Ni5Pt4 intermetallic (No. 139) by DFT-r2SCAN → cell volume (18 atoms) 231.5 Å³
hcp argon by CHGNet 0.3.0+D3(BJ) (machine-learned potential) → volume of the conventional unit cell (2 atoms) 81.00 Å³, volume per atom 40.50 Å³
Mn2Fe9Co intermetallic (No. 187) by DFT-PBEsol (remark: doubtful) → conventional cell volume (12 atoms) 118.7 Å³
K1 La1 O6 Ti1 Zr1 (No. 216) by r2SCAN+D3(BJ)-ATM → unit cell volume 515.3 Å³, number of formula units Z 4, volume per atom 12.88 Å³
lithium strontium vanadium fluoride LiSrVF6 (No. 163) by PBE+U → unit-cell volume 257.0 Å³, number of atoms in the cell 18, volume per atom 14.28 Å³
Ga1 In3 N3 Sb1 (No. 156) by rev-vdW-DF2 → volume of the conventional unit cell (Z = 1) 148.7 Å³, volume per atom 18.59 Å³
Cs2KRbCa4Sb4 (I4mm) by vdW-DF-cx → unit cell volume 981.3 Å³, number of formula units Z 2
RbFeSe2 (I-4m2) by DFT-PBEsol (remark: not the ground state) → unit cell volume (Z = 2) 197.2 Å³
wilkmanite (trinickel tetraselenide) (No. 12) by DFT-PBEsol → unit cell volume 223.5 Å³, number of atoms in the cell 14
Rh2Zn5 intermetallic (No. 55) by DFT-r2SCAN → unit cell volume (Z = 2) 203.1 Å³
indium niobium oxide In2NbO3 (No. 1) by DFT-r2SCAN → cell volume V 1158 Å³, number of formula units Z 12
InGa2AlO6 (Pna21) by DFT-r2SCAN → conventional cell volume 425.6 Å³, number of formula units Z 4
IrMn intermetallic (No. 123) by DFT-r2SCAN → unit-cell volume 27.39 Å³, number of formula units Z 1, volume per atom 13.70 Å³
lanthanum cobalt palladium antimonide LaCoPdSb2 (No. 129) by DFT-r2SCAN → cell volume (10 atoms) 210.4 Å³
HfZrCoNi intermetallic (No. 38) by r2SCAN+rVV10 → unit cell volume 126.7 Å³, number of formula units Z 2
CuAl2TaN4 (P-3m1) by DFT-r2SCAN → unit cell volume 91.04 Å³, number of formula units Z 1, volume per atom 11.38 Å³